Calculated properties

(100)-oriented SrEr<sub>2</sub>O<sub>4</sub> surface (Pnma, No. 62), top layer half a layer of Sr, then O, from the bulk band edges by r²SCAN (remark: 4f levels left out) => E<sub>vac</sub> − E<sub>VBM</sub> 3.7 eV
(001)-oriented ordered AgAlSe<sub>1.5</sub>S<sub>0.5</sub> surface (C2, No. 5), top layer Ag, then Se, from the bulk band edges by HSE06 => E<sub>vac</sub> − E<sub>VBM</sub> 6.2 eV